Crystal; Symmetry; Case; Theory; r2SCAN-calculated energy of nondissociative adsorption of CH4 [eV]
Y2AgZn16 intermetallic; R3m; (0001) surface; DFT-r2SCAN; -0.21
chalcopyrite BeSnAs2; I-42d; (110) surface; DFT-r2SCAN; -0.08
Sc5O2; R-3m; (01-18) surface; DFT-r2SCAN; -0.36